Calculated properties

BaYPt2Ga2 (P-3m1) | r2SCAN (remark: metallic, and in good metals electrons carry most of the heat) | K/μ 3.39 | longitudinal wave velocity 3.49 km s⁻¹ | vt 1.60 km s⁻¹ | average elastic wave velocity vm 1.81 km s⁻¹ | θ_Debye 189 K | minimal lattice thermal conductivity (k_min) 0.46 W/m-K